Simulation summary

formula; space group; functional; cell volume per atom [A^3/atom]
MgRuPdSn; F-43m; r²SCAN; 15.9